Calculated properties

gamma-Fe2WO6, elements: metals / r2SCAN+U / minimum swap energy ΔE_swap over pairs of unlike atoms 0.50 eV